First-principles data

| formula | space group | system | functional | remark | result |
|---|---|---|---|---|---|
| cesium thallium calcium fluoride Cs2TlCa2F7 | No. 139 | - | r2SCAN | - | electron density-of-states effective mass 2.6 m_0; N_C (300 K) 1.1e+20 cm^-3; E_CB2 − E_CB1 0.99 eV; hole effective mass 2.5 m_0; m_h* (DOS) 5.1 m_0; VB effective density of states at 300 K 2.9e+20 cm^-3 |
| ScCu2Zn4 intermetallic | No. 139 | - | r2SCAN | - | electric field gradient V_zz at Sc 0.57 ×10²¹ V/m²; EFG asymmetry (Sc) 0.00; absolute value of eQV_zz/h at the scandium nucleus 3.01 MHz; highest Sc NQR frequency 0.644 MHz; electric field gradient V_zz at Cu -3.32 ×10²¹ V/m²; EFG asymmetry (Cu) 0.00 |
| rhombohedral MoS2(0001) on hexagonal CdSe(10-10) | - | - | r2SCAN+rVV10 | - | W_sep 0.26 J/m^2; minimum interfacial distance 3.32 angstrom; interface dipole -0.12 eV |
| potassium manganese antimonide KMnSb | No. 129 | - | r2SCAN+rVV10 | - | average volume of potassium atoms by Bader partitioning 23.3 Å³; average volume of manganese atoms by Bader partitioning 16.8 Å³; average volume of antimony atoms by Bader partitioning 46.7 Å³ |
| MoGeSi | F222 | - | SevenNet-l3i5 (machine-learned potential) | - | enthalpy of formation -0.27 eV atom⁻¹ |
| oxygen | No. 136 | at 2 GPa | r2SCAN+D4 | - | net spin moment 1.00 μB per atom |
| scandium indium telluride ScInTe3 | No. 36 | - | r2SCAN+rVV10 | - | enthalpy of formation -0.91 eV atom⁻¹ |
| Zn2SnGeP4 | I-4 | on the lattice of Cd2SnGeP4 | PBEsol | - | calculated band-gap energy 0.37 eV |
| lanthanum aluminum vanadium sulfide La3AlVS7 | No. 173 | - | HSE06 | - | high-frequency dielectric constant 6.02; index of refraction 2.45; birefringence magnitude 0.009; reflectivity below the band gap 0.177; optical polarizability 41.2 Å³ per formula unit |
| rubidium tungsten hydride Rb3WH7 | No. 42 | - | r2SCAN shifted to the HSE06 gap | - | calculated absorption onset relative to the band gap 0.18 eV; photon energy at which the direct absorption coefficient reaches 10 μm⁻¹ 4.90 eV; direct contribution to the absorption coefficient at 589 nm 0.00 per μm; ideal PCE at 0.5 μm absorber thickness (direct transitions only) 3.4 % |
| C12H11ClO | No. 9 | - | r2SCAN+rVV10 | - | number of electrons in occupied 3p states per Cl atom 5.1; mean energy of the filled chlorine 3p states measured from the valence band edge -3.49 eV |
| tristrontium tungstate | No. 14 | Mg replacing Sr (MgSr) (8-fold site), 8.33% Mg-doped | r2SCAN+D3(BJ) | doubtful: the cell isn't fully relaxed | calculated largest E_g near the Fermi energy 3.569 eV; calculated ε(lowest unoccupied) − ε(highest occupied) 3.569 eV |
| magnesium zirconium tin oxide Mg2ZrSnO6 | No. 146 | electron carriers | r2SCAN+SOC | - | (PF/τ)_max (300 K, abs(S) ≥ 100 μV/K) 13 ×10¹⁰ W/(m K² s) |
| InAsS4 | No. 82 | Cr replacing In (CrIn) | r2SCAN+rVV10 with HSE06 band edges | further charges may be stable | ε(-/3-) − E_v 2.89 eV; E_c − ε(-/3-) 0.05 eV |
| yttrium platinum arsenide YPtAs | No. 194 | (0001) face, terminated by half a plane of Y over As | r2SCAN | - | Δz of surface Y (positive away from the slab center) -0.46 angstrom |
| Ni2PtGa intermetallic | No. 123 | - | PBEsol | - | bulk elastic modulus 219 GPa |